First-principles data

formula & space group & functional & remark & result \\
\hline
YC & C2/m & PET-OMat, harmonic, at constant volume, on a structure that the potential relaxed and DFT didn't & - & harmonic heat capacity at 298 K by a learned potential 41.6 J/(mol K) \\
Ca$_{3}$Zn$_{3}$Ga$_{8}$ & Immm & DFT (r2SCAN) & - & energy above hull 46 meV/atom; cohesive energy 2.79 eV/atom; states at Fermi level 0.26 per eV per atom; unenhanced Sommerfeld coefficient 8.7 mJ/(mol K²); density 5.52 g/cm³ \\
ScRu$_{2}$RhGa$_{4}$ & R-3m & DFT (r2SCAN) & - & energy above hull 91 meV/atom; cohesive energy 4.72 eV/atom; states at Fermi level 0.27 per eV per atom; unenhanced Sommerfeld coefficient 5.12 mJ/(mol K²); density 9.02 g/cm³ \\
LaPt$_{2}$Sb & Pnma & DFT (r2SCAN) & - & energy above hull 76 meV/atom; cohesive energy 5.49 eV/atom; states at Fermi level 0.16 per eV per atom; unenhanced Sommerfeld coefficient 1.48 mJ/(mol K²); density 12.07 g/cm³; formation energy with spin-orbit coupling -0.981 eV/atom \\
Sc2Ni3Ga9 & C2/c & DFT (r2SCAN) & - & energy above hull 38 meV/atom; cohesive energy 3.87 eV/atom; states at Fermi level 0.51 per eV per atom; unenhanced Sommerfeld coefficient 16.9 mJ/(mol K²); density 7.13 g/cm³ \\
Nb$_{3}$P & I-4 & r2SCAN, harmonic & - & ratio of the lowest phonon gap's upper edge to its lower (1 if there is no gap) by r2SCAN 1.21; zero-point energy by r2SCAN 38.8 meV per atom; vibrational entropy at 298 K by r2SCAN 113.2 J/(mol K) \\
Ta$_{2}$O$_{2}$N & P6$_{3}$/m & PET-MAD, harmonic, at constant volume, on a structure that the potential relaxed and DFT didn't & - & harmonic heat capacity at 298 K by a learned potential 93.5 J/(mol K) \\
a-SiGeNbGaO$_{x}$ (Si:Ge:Nb:Ga = 55:19:15:11) & - & r2SCAN+rVV10 & a learned potential made the glass & vibrational entropy at 300 K 2.02 k_B per atom; zero-point energy 91.3 meV/atom \\